{"compound": "Li1 Ni2 O4", "space_group": "P4_332, no. 212", "method": "r2SCAN+U", "unit cell volume [Å³]": 518.6, "number of formula units Z": 8}
{"compound": "RuZn4Cd2", "space_group": "I4/mmm", "method": "DFT-HSE06", "unit cell volume [Å³]": 241.0, "number of formula units Z": 2}
{"compound": "Cd1 Se1 Te1 Zn1", "space_group": "P3m1, no. 156", "method": "PET-OMat-S (machine-learned potential)", "unit cell volume [Å³]": 119.3, "number of atoms in the cell": 4}
{"compound": "Al2 B2 Ba1 O7", "space_group": "R32, no. 155", "method": "r2SCAN+rVV10", "conventional cell volume (hexagonal axes) [Å³]": 531.4, "number of atoms in the cell": 36}
{"compound": "Cd2 Hg1 Se3", "space_group": "P-4m2, no. 115", "method": "PET-OMat-S (machine-learned potential)", "cell volume V [Å³]": 362.5, "number of formula units Z": 2}
{"compound": "rhombohedral barium metatitanate", "method": "SevenNet-l3i5 (machine-learned potential)", "cell volume (hexagonal axes, 15 atoms) [Å³]": 203.3, "volume per atom [Å³]": 13.55}
{"compound": "B1 Ta2 Zr1", "space_group": "C2/m, no. 12", "method": "HSE12s", "conventional cell volume (Z = 2) [Å³]": 136.4}
{"compound": "Ge1 Na1 Ni2 O6", "space_group": "Cmcm, no. 63", "method": "r2SCAN+rVV10", "unit cell volume [Å³]": 462.0, "number of formula units Z": 4}